Calculated properties

We ran SCAN+rVV10 on Zr3N2 (space group No. 166) and found that its unit-cell volume (hexagonal axes) is 216.9 Å³ and its number of formula units Z is 3.
We ran DFT-r2SCAN on Rh4Co (space group No. 87) and found that its unit cell volume is 133.3 Å³ and its number of atoms in the cell is 10.
We ran OFR2 on Cu2MgGeSe4 (space group No. 121) and found that its volume of the conventional unit cell is 355.5 Å³ and its number of atoms in the cell is 16.
We ran DFT-r2SCAN on Ca3AuSi3 (space group No. 12) and found that its volume of the conventional unit cell (Z = 4) is 632.5 Å³.
When Zn2Ge3O8 (space group No. 12) is calculated with DFT-PBEsol, the cell volume is 271.7 Å³ and the number of formula units Z is 2.
We ran DFT-PBEsol on defect chalcopyrite cadmium indium telluride (space group No. 82) and found that its volume of the conventional unit cell is 483.1 Å³ and its number of atoms in the cell is 14.
We ran DFT-HSE06 on K2Be(SO4)2 (space group No. 1) and found that its unit cell volume (Z = 1) is 199.4 Å³ and its volume per atom is 15.34 Å³.
When SrZnIn3 (space group No. 107) is calculated with SevenNet-0 (machine-learned potential), the conventional cell volume is 269.7 Å³ and the number of atoms in the cell is 10.
When V3Cr2Ru (space group No. 123) is calculated with DFT-PBEsol, the unit cell volume (Z = 1) is 73.82 Å³ and the volume per atom is 12.30 Å³.
When ScZr2Ni9 (space group P63/mmc) is calculated with DFT-r2SCAN, the cell volume V (24 atoms) is 305.0 Å³.
When V2Re7 (space group P-3m1) is calculated with TM, the conventional cell volume is 128.6 Å³, the number of formula units Z is 1 and the volume per atom is 14.28 Å³.
We ran PET-OMAD-S (machine-learned potential) on In4P2AsSb (space group No. 121) and found that its unit-cell volume is 451.2 Å³ and its number of atoms in the cell is 16.
We ran PET-OMat-S (machine-learned potential) on ThAg2 (space group No. 191) and found that its volume of the unit cell is 69.69 Å³ and its number of atoms in the cell is 3.
We ran r²SCAN+rVV10 on Ba2AsCl (space group No. 141) and found that its unit cell volume is 572.0 Å³ and its number of atoms in the cell is 16.
When Ru5Al6 (space group No. 71) is calculated with DFT-HSE06, the volume of the unit cell (Z = 2) is 310.8 Å³ and the volume per atom is 14.13 Å³.
We ran DFT-r2SCAN on BaLaHf2N4 (space group No. 99) and found that its cell volume is 135.9 Å³ and its number of atoms in the cell is 8.
We ran DFT-r2SCAN on Ni2HTeO6 (space group No. 1) and found that its unit cell volume (Z = 1) is 109.9 Å³ and its volume per atom is 10.99 Å³.
When AgCu2PS4 (space group Pmn21) is calculated with DFT-HSE06, the unit cell volume (Z = 2) is 301.3 Å³.
When Ni2AuSn (space group No. 139) is calculated with DFT-r2SCAN, the volume of the conventional unit cell (16 atoms) is 231.1 Å³.
We ran r²SCAN+rVV10, at 300 K with vibrations on manganese bismuth telluride (Bi2MnTe4) (space group No. 166) and found that its unit cell volume (hexagonal axes) is 680.6 Å³, its number of atoms in the cell is 21 and its volume per atom is 32.41 Å³.
When Fe2GaV (space group Fm-3m) is calculated with DFT (LDA), the cell volume is 175.6 Å³ and the number of formula units Z is 4.
We ran r²SCAN+rVV10 on Ca2NbO4 (space group No. 55) and found that its conventional cell volume is 178.1 Å³ and its number of formula units Z is 2.
We ran DFT-r2SCAN on O-form diphosphorus pentoxide and found that its unit cell volume (Z = 8) is 709.0 Å³.
We ran DFT-r2SCAN on rock-salt calcium selenide and found that its unit cell volume is 209.0 Å³, its number of atoms in the cell is 8 and its volume per atom is 26.13 Å³.